Simulation summary

| crystal | symmetry | method | remark | calculated fundamental gap including spin–orbit effects [eV] |
|---|---|---|---|---|
| ZrPd9Te2 | P4/mmm | DFT (r2SCAN) | - | 0.00 |
| PmTb2In3Te6 | C2/m | r2SCAN+rVV10 | 4f levels left out | 0.00 |
| TlInS | P21/m | r2SCAN+rVV10 | - | 0.00 |
| Hf6ZnIn2 | P-62m | DFT (r2SCAN) | - | 0.00 |